Calculated properties

PBEsol predicts that FeGa intermetallic (P6/mmm, #191) has a unit cell volume (Z = 3) of 85.44 Å³ and a volume per atom of 14.24 Å³.
PET-OMat-S+D3(BJ) (machine-learned potential) predicts that Al$_8$Se$_5$S$_3$ (P3m1, #156) has a unit cell volume of 372.2 Å³ and a number of formula units Z of 1.
EAM (force field) gives Co$_2$NiAl intermetallic (I4/mmm, #139) a unit cell volume of 98.42 Å³ and a number of formula units Z of 2.
PBEsol predicts that Ca4Bi2O (I4/mmm) has a unit cell volume of 361.3 Å³ and a number of atoms in the cell of 14.